Calculated properties

With r²SCAN+rVV10, we obtain for HfThO4(112) surface (I4_1/a, No. 88) a γ_surf of 1.31 J/m².

Calculations on InAlPAs (P3m1) (-4.5% uniaxial strain along [1-100]) with PBEsol yield a mean atomic volume of 23.6 A^3/atom.